Computed values

At the DFT (r2SCAN) level, perovskite calcium tin oxide shows a volumetric mass density of 5.55 g/cm^3, an energy above the convex hull of competing phases of -24 meV/atom and a cohesive energy (E<sub>coh</sub>) of 5.27 eV atom⁻¹. When it is measured, the density is 5.572 g/cm³ (perovskite type, X-ray cell volume).

At the hybrid DFT (HSE06) level, trigonal YInW<sub>2</sub>O<sub>8</sub> (P-3m1) shows a volumetric mass density of 4.836 g/cm^3, an average nearest-neighbor distance ⟨d<sub>NN</sub>⟩ of 1.915 Å, an a of 6.017 Å, a cell parameter along the c axis of 7.659 Å and an average distance from the Y site to its 6 nearest neighbors of 2.241 Å.

At the DFT (r2SCAN) level, hexagonal TiWC<sub>2</sub> (P6<sub>3</sub>/mmc) shows a volumetric mass density of 10.50 g/cm^3, a cohesive energy (E<sub>coh</sub>) of 7.57 eV atom⁻¹ and a density of states at the Fermi level of 0.087 per eV per atom.

According to DFT (r2SCAN), Nb3S4 (P63/m) has a volumetric mass density of 4.95 g/cm^3, an energy above the convex hull of competing phases of -21 meV/atom, a cohesive energy (E<sub>coh</sub>) of 5.75 eV atom⁻¹ and a density of states at the Fermi level of 0.48 per eV per atom.

At the DFT (r2SCAN) level, Sr4CoN3 (C2/m) shows a volumetric mass density of 4.27 g/cm^3, an energy above the convex hull of competing phases of 34 meV/atom, a cohesive energy (E<sub>coh</sub>) of 3.94 eV atom⁻¹ and a density of states at the Fermi level of 0.17 per eV per atom.

At the rev-vdW-DF2 level, C42H22O2N6S8 (P-1) shows a volumetric mass density of 1.70 g/cm^3 and an energy above the convex hull of competing phases of 264 meV/atom.

According to DFT (r2SCAN), tetragonal Cu<sub>2</sub>MgGeTe<sub>4</sub> (I-42m) has a volumetric mass density of 5.36 g/cm^3, an energy above the convex hull of competing phases of 28 meV/atom and a cohesive energy (E<sub>coh</sub>) of 3.14 eV atom⁻¹.

At the r2SCAN+rVV10 level, monoclinic NiBTe<sub>3</sub> (C2/m) shows a volumetric mass density of 6.66 g/cm^3, an energy above the convex hull of competing phases of 73 meV/atom, a cohesive energy (E<sub>coh</sub>) of 3.82 eV atom⁻¹ and a density of states at the Fermi level of 0.17 per eV per atom.

According to DFT (r2SCAN), rhombohedral AgZnScTe<sub>3</sub> (R3m) has a volumetric mass density of 5.72 g/cm^3, an energy above the convex hull of competing phases of 27 meV/atom and a cohesive energy (E<sub>coh</sub>) of 3.32 eV atom⁻¹.

According to r2SCAN+D3(BJ), rhombohedral Ag<sub>2</sub>S<sub>3</sub> (R-3m) has a volumetric mass density of 5.911 g/cm^3, an average nearest-neighbor distance ⟨d<sub>NN</sub>⟩ of 2.554 Å, an a of 3.665 Å, a cell parameter along the c axis of 22.59 Å and an average distance from the S site to its 6 nearest neighbors of 2.613 Å.

According to DFT (r2SCAN), tetragonal UNiSb<sub>2</sub> (P4/nmm) has a volumetric mass density of 10.03 g/cm^3, an energy above the convex hull of competing phases of 30 meV/atom, a cohesive energy (E<sub>coh</sub>) of 4.34 eV atom⁻¹ and a density of states at the Fermi level of 0.66 per eV per atom.

At the DFT (r2SCAN) level, trigonal Hf<sub>5</sub>Au<sub>6</sub>In<sub>7</sub> (P3m1) shows a volumetric mass density of 11.87 g/cm^3, an energy above the convex hull of competing phases of 32 meV/atom, a cohesive energy (E<sub>coh</sub>) of 4.30 eV atom⁻¹ and a density of states at the Fermi level of 0.16 per eV per atom.

At the r2SCAN+rVV10 level, Ge<sub>25</sub>As<sub>15</sub>Te<sub>60</sub> glass (remark: a learned potential made the glass) shows a specific mass of 5.33 g/cm^3.

According to DFT (r2SCAN), monoclinic Lu<sub>2</sub>Sc<sub>4</sub>WN<sub>8</sub> (Cm) has a volumetric mass density of 7.35 g/cm^3 and a cohesive energy (E<sub>coh</sub>) of 6.50 eV atom⁻¹.

According to r2SCAN+rVV10, CaIn2Se4 (R-3m) has a volumetric mass density of 4.77 g/cm^3, an energy above the convex hull of competing phases of 34 meV/atom and a cohesive energy (E<sub>coh</sub>) of 3.73 eV atom⁻¹.

According to r2SCAN+U, orthorhombic LiVSiO<sub>4</sub> (Pnma) has a volumetric mass density of 3.59 g/cm^3 and an energy above the convex hull of competing phases of 15 meV/atom.